Computed values

Task: estimate the vdW-DF3-opt2 result for the Nb-Mn compound NbMn2 (space group P6_3/mmc).
Answer: spin moment per Nb atom 0.01 μB and spin moment per Mn atom 0.59 μB